Compound, Symmetry, Case, measured, Functional, Calculated bandgap [eV]
rhombohedral LiH, "R3m, No. 160", (0001) plane strained biaxially by -3%, -, HSE06, 4.2
tetragonal Ag2GaSnS4, "I-4, No. 82", -, -, r2SCAN, 0.0
tetragonal RaBe2N2, "I4/mcm, No. 140", -, -, HSE06, 1.8
tetragonal KNaTaNbO6, "P42mc, No. 105", -, -, HSE06, 3.3
triclinic Sc(NH3)2Cl3, "P-1, No. 2", -, -, HSE06, 5.5
c-Zr3N4, I-43d, -, band gap 1.6 eV (cubic (c-Zr3N4)), HSE06, 1.6
orthorhombic BaCu5Al2, "Immm, No. 71", -, -, r2SCAN, 0.0
tetragonal InAl2P3, "I-4m2, No. 119", -, -, DSH, 2.4